DFT results

With PBEsol, we obtain for Ta2W4Mo [R-3m, No. 166] an elastic stiffness c33 of 413.9 GPa, an elastic stiffness c44 of 138.3 GPa, a Hill-averaged Poisson ratio of 0.306, a longitudinal wave speed c_L in a polycrystal of 5.076 km s⁻¹, a transverse sound velocity v_t of the polycrystalline aggregate of 2.684 km s⁻¹ and a Debye temperature Θ_D from the average sound velocity of 353.8 K.

Calculations on a V10Mn(100) slab [C2/m, No. 12] (13.7 Å thick film) with LDA yield an E_vac − E_F of 4.19 eV.